Calculated properties

| compound | symmetry | case | functional | result |
|---|---|---|---|---|
| HgMgTe2(01-18) slab | R3m | outermost layer HgMgTe2, subsurface HgMgTe2 | r2SCAN+rVV10 | surface energy averaged over both terminations 0.35 J/m^2; azimuthally averaged mean surface stress (tensile > 0) 0.3 N/m |
| Rh5FeSc2B2(100) slab | P4/mbm | outermost layer Sc, subsurface Rh and, on the other side, outermost layer B, subsurface Rh | r2SCAN | surface energy averaged over both terminations 2.38 J/m^2; azimuthally averaged mean surface stress (tensile > 0) 1.8 N/m |
| elemental manganese(110) slab | P4_132 | outermost layer 2 Mn, subsurface Mn and, on the other side, outermost layer Mn, subsurface 2 Mn | r2SCAN | surface energy averaged over both terminations 1.81 J/m^2; azimuthally averaged mean surface stress (tensile > 0) 0.2 N/m |
| MnZr5Sb3(0001) slab | P-62m | outermost layer 2 Zr, subsurface Mn and, on the other side, outermost layer Zr3Sb3, subsurface 2 Zr | r2SCAN | surface energy averaged over both terminations 1.30 J/m^2; azimuthally averaged mean surface stress (tensile > 0) 1.8 N/m |
| Sn5Rh6B2(0001) slab | P-62m | outermost layer Sn2B, subsurface 3 Rh and, on the other side, outermost layer 3 Rh, subsurface Sn3B | r2SCAN | surface energy averaged over both terminations 1.97 J/m^2; azimuthally averaged mean surface stress (tensile > 0) 0.1 N/m |
| HgCu2GeTe2S2(111) slab | Fmm2 | outermost layer Hg, subsurface S and, on the other side, outermost layer Te, subsurface Cu | r2SCAN | surface energy averaged over both terminations 0.37 J/m^2; azimuthally averaged mean surface stress (tensile > 0) 0.7 N/m |
| Ni4Y3B4C3(103) slab | I4/mmm | outermost layer Y, subsurface Y and Ni and, on the other side, outermost layer Y, subsurface Ni | r2SCAN | surface energy averaged over both terminations 2.39 J/m^2; azimuthally averaged mean surface stress (tensile > 0) 0.7 N/m |
| CuLuSi(10-10) slab | P6_3/mmc | outermost layer 2 Lu, subsurface CuSi and, on the other side, outermost layer CuSi, subsurface CuSi | r2SCAN | surface energy averaged over both terminations 2.06 J/m^2; azimuthally averaged mean surface stress (tensile > 0) 1.2 N/m |
| TiFeSi | Amm2 | (102) surface, ending in FeSi over Ti and, on the other side, ending in 2 Si over 2 Ti | r2SCAN | surface energy averaged over both terminations 2.24 J/m^2; azimuthally averaged mean surface stress (tensile > 0) 1.2 N/m |
| monoclinic Cr3Se4(001) slab | C2/m | outermost layer Cr, subsurface Se and, on the other side, outermost layer Se, subsurface Cr | r2SCAN | surface energy averaged over both terminations 0.87 J/m^2; azimuthally averaged mean surface stress (tensile > 0) 0.9 N/m |
| NiPtSi2 | P21/m | (100) surface, ending in Si over 2 Ni and, on the other side, ending in Si over 2 Pt | r2SCAN | surface energy averaged over both terminations 2.04 J/m^2; azimuthally averaged mean surface stress (tensile > 0) 2.2 N/m |
| LiEu4C3N6I3(10-10) slab | P6_3/mmc | outermost layer Eu, subsurface EuN4 and, on the other side, outermost layer I, subsurface 2 Eu | r2SCAN | surface energy averaged over both terminations 0.59 J/m^2; azimuthally averaged mean surface stress (tensile > 0) -0.2 N/m |
| ZnMg3O4(310) slab | Pm-3m | outermost layer a half-occupied layer of Mg2O2, subsurface MgZnO2 | r2SCAN | surface energy averaged over both terminations 1.47 J/m^2; E_SS − E_V (filled surface states) 0.17 eV; offset of the empty surface band minimum below the bulk CBM 0.84 eV; azimuthally averaged mean surface stress (tensile > 0) 2.2 N/m |
| Ga3Pd5(010) slab | Pbam | outermost layer a half-occupied layer of Pd, subsurface Ga and, on the other side, outermost layer a half-occupied layer of Pd, subsurface PdGa | r2SCAN | surface energy averaged over both terminations 1.42 J/m^2; azimuthally averaged mean surface stress (tensile > 0) 1.3 N/m |
| AgIr2Mg3Y3(11-20) slab | P-62m | outermost layer a half-occupied layer of Mg, subsurface 2 Y and, on the other side, outermost layer a half-occupied layer of Mg, subsurface 2 Mg | r2SCAN | surface energy averaged over both terminations 1.13 J/m^2; azimuthally averaged mean surface stress (tensile > 0) 1.6 N/m |
| PtNi3(100) slab | P4/mmm | outermost layer NiPt, subsurface 2 Ni and, on the other side, outermost layer 2 Ni, subsurface NiPt | r2SCAN | surface energy averaged over both terminations 2.19 J/m^2; azimuthally averaged mean surface stress (tensile > 0) 1.1 N/m |
| cubic strontium molybdenum trioxide(310) slab | - | outermost layer 2 O, subsurface SrMoO and, on the other side, outermost layer SrMoO, subsurface 2 O | r2SCAN | surface energy averaged over both terminations 1.49 J/m^2; azimuthally averaged mean surface stress (tensile > 0) 0.8 N/m |
| Nd2Li2Ge3(010) slab | Cmcm | outermost layer a half-occupied layer of Nd, subsurface 2 Li and, on the other side, outermost layer a half-occupied layer of Nd, subsurface 2 Ge | r2SCAN | surface energy averaged over both terminations 1.09 J/m^2; azimuthally averaged mean surface stress (tensile > 0) 0.8 N/m |
| SrGe7P12(11-20) slab | R-3 | outermost layer Ge, subsurface P and, on the other side, outermost layer P, subsurface P and SrGe | r2SCAN | surface energy averaged over both terminations 0.68 J/m^2; offset of the empty surface band minimum below the bulk CBM 0.58 eV; azimuthally averaged mean surface stress (tensile > 0) 1.0 N/m |